Computed values

Crystal & Space group & Functional & Unit cell volume (Z = 2) [Å³] \\
\hline
Ga$_{2}$AlAs$_{3}$ & P6$_{3}$mc, hexagonal & PBEsol+D3(BJ) & 265.6 \\